Computed values

According to DFT-LDA, tetragonal YIrAl6 intermetallic (P4/mmm, No. 123) has a unit cell volume (8 atoms) of 144.9 Å³.
At the RPBE level, monoclinic magnesium cadmium zinc oxide (MgCd2ZnO4) (Pm, No. 6) shows a cell volume V (8 atoms) of 118.3 Å³.
At the PET-OMat-S (machine-learned potential) level, tetragonal CdPb3SeTe3 (P4/mmm, No. 123) shows a unit-cell volume (8 atoms) of 262.3 Å³.
At the rVV10 level, rhombohedral Te2As2S (R-3m, No. 166) shows a unit cell volume (hexagonal axes) of 401.8 Å³ and a number of formula units Z of 3.
According to DFT (PBEsol), La2WO6 (Ccce) has a cell volume V (Z = 4) of 526.7 Å³ and a volume per atom of 14.63 Å³.
According to DFT (r2SCAN), CaY2Te4 (Pnma) has a cell volume V of 938.0 Å³ and a number of formula units Z of 4.
According to MACE-MPA-0 (machine-learned potential), orthorhombic zinc copper gallium selenide (Zn2CuGaSe4) (Amm2, No. 38) has a volume of the conventional unit cell of 373.2 Å³, a number of atoms in the cell of 16 and a volume per atom of 23.33 Å³.
At the PBEsol+SOC level, rhombohedral sodium scandium chloride (Na3ScCl6) (R3, No. 146) shows a unit cell volume (hexagonal axes, Z = 3) of 732.1 Å³.
According to DFT (PBE), monoclinic CdHgBeZnS4 (Cm, No. 8) has a cell volume of 1034 Å³ and a number of formula units Z of 6.
At the r2SCAN+D3(BJ) level, orthorhombic chromium(II) bromide (Cmc21, No. 36) (remark: not the ground state) shows a unit cell volume (12 atoms) of 320.1 Å³.
At the DFT (r2SCAN) level, delta-niobium nitride shows a volume of the unit cell of 85.55 Å³, a number of atoms in the cell of 8 and a volume per atom of 10.69 Å³.
According to DFT (PBE), half-Heusler ScPtSb (F-43m, No. 216) has a unit cell volume of 261.1 Å³, a number of formula units Z of 4 and a volume per atom of 21.76 Å³.
According to r2SCAN+U, triclinic Na11Ni4Te3O19 (P1, No. 1) has a unit cell volume (Z = 1) of 426.6 Å³.
At the SevenNet-l3i5 (machine-learned potential) level, wurtzite boron phosphide shows a unit cell volume of 47.00 Å³ and a number of atoms in the cell of 4.
According to hybrid DFT (HSE06), tetragonal Ni7Al intermetallic (I4/mmm, No. 139) (remark: doubtful) has a cell volume V of 176.7 Å³, a number of atoms in the cell of 16 and a volume per atom of 11.04 Å³.
At the r2SCAN+SOC level, monoclinic yttrium zirconium selenide (YZrSe3) (P21/m, No. 11) shows a volume of the unit cell of 243.0 Å³ and a number of formula units Z of 2.
According to r2SCAN+rVV10, monoclinic Cu3Mn2O4F2 (C2/m, No. 12) has a conventional cell volume of 249.3 Å³ and a number of atoms in the cell of 22.
At the DFT (r2SCAN) level, orthorhombic BaPt2Ag2Au intermetallic (Cccm, No. 66) shows a cell volume (24 atoms) of 504.5 Å³.
According to DFT (r2SCAN), orthorhombic Co3Ni2Pt3 intermetallic (Immm, No. 71) has a volume of the conventional unit cell (16 atoms) of 203.5 Å³ and a volume per atom of 12.72 Å³.
At the DFT (r2SCAN) level, tetragonal CsRb2TaPo4 (I-42m, No. 121) shows a unit cell volume (16 atoms) of 766.7 Å³.
At the DFT-LDA level, tetragonal SrRhGa intermetallic (P4/nmm, No. 129) shows a unit-cell volume (6 atoms) of 133.3 Å³.
According to r2SCAN+rVV10, hexagonal Nb3SbS6 (P6322, No. 182) has a conventional cell volume (20 atoms) of 401.4 Å³.
At the DFT (r2SCAN) level, hexagonal titanium chromium arsenide (TiCrAs) (P-62m, No. 189) shows a unit cell volume of 134.4 Å³ and a number of formula units Z of 3.
At the DFT (r2SCAN) level, rhombohedral InGa3As2Sb2 (R3m, No. 160) shows a unit cell volume (hexagonal axes) of 654.6 Å³ and a number of formula units Z of 3.
According to MACE-MPA-0 (machine-learned potential), CaCo2HfO6 (R32) has a volume of the unit cell (hexagonal axes, 30 atoms) of 308.5 Å³.
At the DFT (PBEsol) level, trigonal Co7Ni2Cu intermetallic (P3m1, No. 156) shows a conventional cell volume of 104.4 Å³ and a number of formula units Z of 1.
At the DFT (r2SCAN) level, orthorhombic BaAuSn2 intermetallic (Cmcm, No. 63) shows a unit cell volume of 465.1 Å³ and a number of atoms in the cell of 16.
According to DFT (PBEsol), TaVO5 (P21/m) has a volume of the unit cell of 179.3 Å³ and a number of atoms in the cell of 14.
According to MACE-MPA-0 (machine-learned potential), Ni2IrCuAl2 (P-4m2) has a cell volume of 92.86 Å³ and a number of atoms in the cell of 6.
At the r2SCAN+rVV10 level, rhombohedral NbSeF9 (R3, No. 146) shows a volume of the unit cell (hexagonal axes) of 1942 Å³ and a number of atoms in the cell of 132.
At the rVV10 level, rhombohedral boron suboxide (R-3m, No. 166) shows a cell volume V (hexagonal axes) of 310.4 Å³ and a number of atoms in the cell of 42.
According to DFT (r2SCAN), orthorhombic LaYNi3 intermetallic (Cmcm, No. 63) has a cell volume (Z = 4) of 388.8 Å³.